First-principles data

According to r²SCAN, Ti3CN2 in C2/m, no. 12 has a magnetization M of 0.00 μ_B/atom. According to r²SCAN, ordered LuI2.5Cl0.5 in F222, no. 22 has a magnetization M of 0.00 μ_B/atom. At the r²SCAN level, SrNiAg in Cmcm, no. 63 (remark: the magnetic order is undecided) shows a magnetization M of 0.00 μ_B/atom. According to r²SCAN, YbRu2Ge2 in I4/mmm has a magnetization M of 0.00 μ_B/atom. At the r2SCAN+U level, Ag2CuF5 in Pbam shows a magnetization M of 0.25 μ_B/atom. According to r2SCAN+U, Ba2Sr2Y2Cu6O13 in Fmm2 has a magnetization M of 0.00 μ_B/atom. According to r²SCAN, foordite tin niobate has a magnetization M of 0.00 μ_B/atom. According to r2SCAN+rVV10, Tl2OsCl6 (thallium(I) hexachloroosmate(IV)) in I4/mmm, no. 139 has a magnetization M of 0.00 μ_B/atom.